First-principles data

BeYSi [P63/mmc, no. 194] | DFT (r2SCAN) | magnetic moment per formula unit: 0.00 μB
FeCoRu2Ga4 [I4mm] | DFT (r2SCAN) (remark: doubtful; another spin order may be lower) | total magnetic moment: 1.89 μB per formula unit